Computed values

When half-Heusler NbRuSb is calculated with the relaxation of a second structure type (r2SCAN), the calculated Kohn–Sham gap of the ZrBeSi-type polymorph relative to the original structure is -0.57 eV and the volume change on transformation to the ZrBeSi-type structure is -12.0 %.